Simulation summary

| Formula | Symmetry | Functional | Result |
|---|---|---|---|
| CaTaIr | P4/nmm, no. 129 | SOGGA11 | volume of the unit cell (Z = 2) 147.6 Å³ |
| MgTa$_2$O$_6$ | Pbcn, no. 60 | r²SCAN | volume of the unit cell 408.2 Å³; number of formula units Z 4 |
| Fe5CoPt4 | Pmmm | r²SCAN | volume of the unit cell (10 atoms) 134.9 Å³; volume per atom 13.49 Å³ |
| Ta2NbW5 | Pmm2 | r2SCAN+SOC | volume of the unit cell (Z = 1) 135.0 Å³; volume per atom 16.88 Å³ |
| LiInSi | F-43m, no. 216 | GGA-PBEsol | volume of the unit cell (Z = 4) 238.0 Å³ |
| famatinite-type InGa$_3$N$_4$ | - | r²SCAN | volume of the unit cell (16 atoms) 197.2 Å³ |
| Ga2S2Te | I41md | GGA-PBEsol | volume of the unit cell (Z = 4) 509.6 Å³ |
| HfSn$_2$GeO$_8$ | Imm2, no. 44 | PET-OMat-S+D3(BJ) (machine-learned potential) | volume of the unit cell 282.0 Å³; number of formula units Z 2; volume per atom 11.75 Å³ |
| Co2Pt2Ni | Imm2 | GGA-PBEsol | volume of the unit cell (10 atoms) 124.8 Å³ |
| TiIn$_2$Sn | P2/m, no. 10 | r²SCAN | volume of the unit cell (80 atoms) 1803 Å³; volume per atom 22.54 Å³ |
| KH | Fm-3m | GGA-PBEsol | volume of the unit cell 176.0 Å³; number of formula units Z 4; volume per atom 22.00 Å³ |
| TaNiCuAl | F-43m, no. 216 | WC | volume of the unit cell 214.1 Å³; number of formula units Z 4 |
| Cu$_2$GeSe$_3$ | Cc, no. 9 | HISS | volume of the unit cell 517.2 Å³; number of atoms in the cell 24 |
| CaLaCuS$_3$ | Cmcm, no. 63 | BEEF-vdW | volume of the unit cell (24 atoms) 552.8 Å³; volume per atom 23.03 Å³ |
| zinc-blende AlAs | F-43m | DFT-LDA | volume of the unit cell 180.2 Å³; number of atoms in the cell 8 |
| Sc$_4$PS$_4$ | I4/m, no. 87 | MACE-MPA-0 (machine-learned potential) | volume of the unit cell 354.6 Å³; number of formula units Z 2 |
| Ti$_3$Ni$_7$B$_2$ | R-3m, no. 166 | r²SCAN | volume of the unit cell (hexagonal axes) 400.7 Å³; number of formula units Z 3; volume per atom 11.13 Å³ |
| Tl$_2$HgSnS$_4$ | C2, no. 5 | PET-OMat-S (machine-learned potential) | volume of the unit cell (16 atoms) 462.1 Å³; volume per atom 28.88 Å³ |
| Mn2Al5 | P63/mmc | r²SCAN | volume of the unit cell (28 atoms) 409.9 Å³; volume per atom 14.64 Å³ |
| kagome-staircase Ni$_3$V$_2$O$_8$ | - | r2SCAN+U | volume of the unit cell 555.9 Å³; number of formula units Z 4 |
| Lu$_3$NiFe$_2$O$_9$ | Cc, no. 9 | r2SCAN+U | volume of the unit cell (60 atoms) 714.6 Å³ |
| NiPo | P63/mmc | r²SCAN | volume of the unit cell (4 atoms) 80.72 Å³; volume per atom 20.18 Å³ |
| USc$_2$K$_2$S$_6$ | C2/m | r2SCAN+rVV10 | volume of the unit cell (22 atoms) 567.8 Å³; volume per atom 25.81 Å³ |
| Sr$_5$Sb$_2$OTe | P4/mmm, no. 123 | r²SCAN | volume of the unit cell 293.8 Å³; number of formula units Z 1 |
| C$_8$H$_{12}$Se$_4$ | P-1, no. 2 | PET-OMAD-S+D3(BJ) (machine-learned potential) | volume of the unit cell 252.9 Å³; number of atoms in the cell 24 |
| Heusler Co$_2$MnGa | - | r²SCAN | volume of the unit cell 182.9 Å³; number of formula units Z 4 |
| La$_2$ZnCd | Pmm2, no. 25 | SOGGA | volume of the unit cell 101.8 Å³; number of formula units Z 1 |
| Hf$_2$CS | R-3m, no. 166 | r2SCAN-L | volume of the unit cell (hexagonal axes, Z = 3) 180.3 Å³; volume per atom 15.02 Å³ |
| gupeiite (Fe$_3$Si) | - | MACE-MPA-0 (machine-learned potential) | volume of the unit cell 179.2 Å³; number of formula units Z 4; volume per atom 11.20 Å³ |
| ZrTiNbN$_3$ | Imm2, no. 44 | GGA-PBEsol | volume of the unit cell 126.8 Å³; number of atoms in the cell 12 |
| HfNbTi2O8 | Cmm2 | GGA-PBE | volume of the unit cell (24 atoms) 278.2 Å³ |
| Mg$_2$CdSn$_2$Te$_5$ | R3m, no. 160 | DFT-LDA | volume of the unit cell (hexagonal axes, Z = 3) 1081 Å³ |